At the OFR2 level, Cu4AgIn in Cmmm shows a unit cell volume of 165.0 Å³ and a number of atoms in the cell of 12.
According to HSE, Pd3P2S8 in P-3m1 has a unit cell volume of 335.4 Å³ and a number of atoms in the cell of 13.
At the r²SCAN level, InTh in P4/mmm shows a unit cell volume of 58.14 Å³ and a number of atoms in the cell of 2.
According to LDA, AlRu2Ta in P4/mmm has a unit cell volume of 56.47 Å³ and a number of formula units Z of 1.
According to r²SCAN, TiBi2Cu2O4SeS in Cmcm has a unit cell volume of 649.5 Å³ and a number of atoms in the cell of 44.
At the r²SCAN level, GaVO3 in R-3 shows a unit cell volume (hexagonal axes) of 296.7 Å³ and a number of atoms in the cell of 30.
According to optB86b-vdW, ZrSb2H in R3m has a unit cell volume (hexagonal axes) of 250.2 Å³, a number of atoms in the cell of 12 and a volume per atom of 20.85 Å³.
At the r²SCAN level, Ga8SbAs7 in F-43m shows a unit cell volume (64 atoms) of 1503 Å³.
According to r²SCAN, Ga2PAs in P-4m2 has a unit cell volume (8 atoms) of 171.7 Å³.
According to Stillinger-Weber (force field), ZnCd3Te2Se2 in Cmm2 has a unit cell volume of 469.3 Å³ and a number of formula units Z of 2.
According to WC, antifluorite Li2Te has a unit cell volume of 270.4 Å³ and a number of formula units Z of 4.
At the vdW-DF-cx level, SmLiS2 in R-3m shows a unit cell volume (hexagonal axes, 24 atoms) of 504.2 Å³ and a volume per atom of 21.01 Å³.